Calculated properties

Q: What does r2SCAN give for Ta<sub>4</sub>CO (P-3m1)?
A: The total magnetic moment per formula unit is 0.00 μB.

Q: What does r2SCAN give for silica sodalite (SiO<sub>2</sub>)?
A: The total magnetic moment per formula unit is 0.00 μB.

Q: What does r2SCAN give for SnK<sub>2</sub>F<sub>6</sub> (P31c)?
A: The total magnetic moment per formula unit is 0.00 μB.

Q: What does r2SCAN give for ZnV (P4/mmm)?
A: The total magnetic moment per formula unit is 0.00 μB.